Computed values

Within r2SCAN with HSE06 band edges, V_{Ge} in BaGe₄O₉ (P321, no. 150) (6g site at (0.15, 0.66, 0.59)) is found to have a unpaired electrons (charge +3) of 1, a unpaired electrons (charge +2) of 0.00, a unpaired electrons (charge +1) of 1, a unpaired electrons (charge 0) of 0.00 and a unpaired electrons (charge -2) of 0.00.
Within r2SCAN with HSE06 band edges, V_{O} in Ba₃P₆O₆N₈ (P3̄, no. 147) (remark: further charges may be stable) is found to have a unpaired electrons (charge +2) of 0.00, a unpaired electrons (charge +1) of 1 and a unpaired electrons (charge 0) of 0.00.
Within r2SCAN with HSE06 band edges, Ir on Ag's site in AgIr(SO4)2 (C2/m) (remark: further charges may be stable) is found to have a unpaired electrons (charge +2) of 0.00, a unpaired electrons (charge +1) of 1 and a unpaired electrons (charge 0) of 2.
V_{Se} in γ-InSe (site 3a: 0 0 0.49) was studied in r2SCAN+rVV10 with HSE06 band edges, where its unpaired electrons (charge 0) equals 0.00 and its unpaired electrons (charge -1) equals 1.
Ag on Zn's site in AgZnVO4 (I-4) was studied in r2SCAN with HSE06 band edges (remark: further charges may be stable), where its unpaired electrons (charge 0) equals 1 and its unpaired electrons (charge -1) equals 0.00.
Within r2SCAN+rVV10 with HSE06 band edges, As on Se's site in Ga7Se10 (R32) (site 18f at 0.03 0.47 0.39) is found to have a unpaired electrons (charge +1) of 0.00, a unpaired electrons (charge 0) of 1 and a unpaired electrons (charge -1) of 0.00.
Within r2SCAN with HSE06 band edges, Cd_{Si} in Si (remark: further charges may be stable) is found to have a unpaired electrons (charge -1) of 1 and a unpaired electrons (charge -2) of 0.00.
Nᵢ in MgO was studied in r2SCAN with HSE06 band edges, where its unpaired electrons (charge +2) equals 1, its unpaired electrons (charge +1) equals 2, its unpaired electrons (charge 0) equals 1 and its unpaired electrons (charge -1) equals 0.00.
Al_{Zr} in La₄Zr₃O₁₂ (P1, no. 1) (site 1a: 0.72 0.41 0.88) was studied in r2SCAN with HSE06 band edges, where its unpaired electrons (charge +1) equals 0.00, its unpaired electrons (charge 0) equals 1 and its unpaired electrons (charge -1) equals 0.00.
V_{Se} in Cu₂CdSiSe₃S (Cm, no. 8) (site 2a: 0.64 0 0.22) was studied in r2SCAN with HSE06 band edges, where its unpaired electrons (charge +2) equals 0.00, its unpaired electrons (charge 0) equals 0.00 and its unpaired electrons (charge -1) equals 1.
Within r2SCAN with HSE06 band edges, Bi on Pb's site in Pb2SmAl3O8 (Pn-3m) (remark: further charges may be stable; The perfect crystal gains by a distortion that a defect or a carrier set off in another calculation, so it is probably unstable at 0 K, and these numbers are for the undistorted form) is found to have a unpaired electrons (charge +1) of 0.00, a unpaired electrons (charge 0) of 1 and a unpaired electrons (charge -1) of 0.00.
Within r2SCAN+rVV10 with HSE06 band edges, N_{S} in CdS (P6₃mc, no. 186) (Wyck. 2b, frac. coords. 1/3 2/3 0.96) is found to have a unpaired electrons (charge +3) of 0.00, a unpaired electrons (charge +2) of 1, a unpaired electrons (charge +1) of 0.00, a unpaired electrons (charge 0) of 1 and a unpaired electrons (charge -1) of 0.00.